- Sn₂Rh₂TiHfLi₂ (P-4m2, no. 115): r2SCAN meta-GGA minimum lithium–tin bond distance d_min 2.70 angstrom, minimum lithium–titanium bond distance d_min 2.70 angstrom, minimum rhodium–tin bond distance d_min 2.73 angstrom, minimum titanium–rhodium bond distance d_min 2.73 angstrom, minimum hafnium–rhodium bond distance d_min 2.76 angstrom
- Re₆Se₇I₄ (R3c, no. 161), F_I defect, 18b position, fractional coordinates 0.07, 0.4, 0.95: r2SCAN+rVV10 with HSE06 band edges full width at half maximum of the emission band at 300 K for hole capture at charge -1 0.35 eV
- CaCuBi, (110) film, about 9 Å thick: DFT (PBEsol) a-axis length 4.651 angstrom, unit cell dimension b 6.578 angstrom, average distance from each atom to its closest neighbor 2.766 angstrom, thickness between the outermost atoms 7.159 angstrom
- Zr₂Hf₂Se₇Te (Pm, no. 6), +1.5% strain applied along the [100] axis: HSE06+D3 a-axis length 6.638 angstrom, unit cell dimension b 3.780 angstrom, lattice parameter c 12.79 angstrom, density ρ 6.314 g cm⁻³, average distance from each atom to its closest neighbor 2.686 angstrom, shortest Hf nearest-neighbour distance 2.643 angstrom
- AuY₂B₂ (Cmmm, no. 65): r2SCAN meta-GGA reflectance dip wavelength 390 nm, reflectance at the dip 32 %
- BaTe3 (P-421m), at 300 K: r2SCAN+rVV10 frequency at 50% cumulative lattice thermal conductivity 32 cm^-1, frequency at 90% cumulative lattice thermal conductivity 76 cm^-1
- ordered GaSb₀.₅P₀.₅ (I-42d, no. 122): r2SCAN meta-GGA elastic constant C11 112 GPa, elastic constant C12 46.0 GPa, elastic constant C13 47.3 GPa, elastic constant C33 109 GPa, elastic constant C44 57.0 GPa, elastic constant C66 55.6 GPa
- Pt₃Co₇Fe₄ (P4mm, no. 99): HISS density of states within about 0.4 eV of the Fermi energy 0.266 states/eV per atom, spin polarisation in the vicinity of the Fermi level -27.24 %, maximum spin magnetic moment on a single atom 3.435 μ_B
- SnSc₂P (Cmcm, no. 63): r2SCAN meta-GGA reflectivity at 450 nm 42 %, reflectivity at 550 nm 45 %, reflectivity at 633 nm 44 %, reflectivity at 650 nm 43 %
- Tc6RuPt (P-6m2): r2SCAN meta-GGA density ρ 12.93 g cm⁻³, decomposition energy (negative if stable) 15 meV/atom, atomisation energy per atom 6.36 eV atom⁻¹, DOS at EF 0.92 per eV per atom
- Nb₄LiNaK₂O₈ (P3m1, no. 156): HSE06, on r2SCAN+rVV10's cells HSE06 band gap change under 1% in-plane tensile strain -255 meV
- Hf₂TeSH₂Br₂ (Pm, no. 6): GW (G0W0@r2SCAN) calculated Eg 2.59 eV
- AuMnTl₂Br₆ (P1, no. 1): r2SCAN+U+rVV10 shifted to the HSE06 gap calculated optical absorption onset relative to Eg 0.19 eV, photon energy at which the direct absorption coefficient reaches 10 μm⁻¹ 0.96 eV, α_dir(589 nm) 7.1 per μm, photovoltaic efficiency limit of a 0.5 μm film from direct optical transitions 16.1 %
- AlOs₄TaTiSi (P4/mmm, no. 123), temperature: 300: HSE06 hybrid DFT c-axis lattice thermal conductivity at 300 K from the Boltzmann transport equation with HSE06 20.05 W m⁻¹ K⁻¹
- Cs2ZrO3 (Cmce): r2SCAN+rVV10 shear modulus μ 11 GPa, elastic modulus (E) 30 GPa
- AlMg(201) (P4/mmm, no. 123): r2SCAN meta-GGA surface energy σ 0.84 J/m2